According to r2SCAN meta-GGA, Sr4CaCd (P4/mmm) has an atomic volume of 46.2 A^3/atom.
According to r2SCAN+D4, InAl3Sb2As2 (Cm) has an atomic volume of 27.1 A^3/atom.
According to DFT (PBEsol), Sr4SSe3 (Pmmm) has an atomic volume of 29.0 A^3/atom.
According to r2SCAN meta-GGA, VCuZnAl (P4mm) has an atomic volume of 13.4 A^3/atom.